Computed values

With r2SCAN+rVV10, we obtain for glassy HfSiAlOxNy (Hf:Si:Al = 66:21:13, O:N = 90:10) (remark: a learned potential made the glass) a vibrational entropy (300 K) of 2.18 k_B per atom and a zero-point energy of 78.2 meV per atom.

With r2SCAN, we obtain for a-Co74B20P6 (remark: a learned potential made the glass) a vibrational entropy (300 K) of 2.96 k_B per atom and a zero-point energy of 49.7 meV per atom.

With r2SCAN+rVV10, we obtain for glassy 74.1SiO2-9.4Al2O3-8.2B2O3-8.2ZrO2 (mol%) (remark: a learned potential made the glass) a vibrational entropy (300 K) of 1.77 k_B per atom and a zero-point energy of 103 meV per atom.

Calculations on amorphous Sb23Ge21Te56 with r2SCAN+rVV10 (remark: a learned potential made the glass) yield a vibrational entropy (300 K) of 5.85 k_B per atom and a zero-point energy of 18.3 meV per atom.